DFT results

formula	space group	functional	Tc assuming an effective Coulomb repulsion μ* of 0.10 [K]	Tc assuming an effective Coulomb repulsion μ* of 0.16 [K]
Ti6Ge5	Ibam, #72	DFT-r2SCAN	9.8	5.7
β-wolfram	-	PBEsol + SOC	0.00	0.00
Nb3N2	R-3c, #167	DFT-r2SCAN	11	5.6
V5RuSi2	P-4m2	DFT-r2SCAN	1.7	0.26
Be13Ca	Fm-3c, #226	DFT-r2SCAN	0.00	0.00
L12 Ni3Sn	Pm-3m	PBEsol + SOC	0.00	0.00
fluorite-type In2Pt	-	PBEsol + SOC	0.10	0.00
Pd2CaSi2	I4/mmm, #139	DFT-r2SCAN	1.2	0.25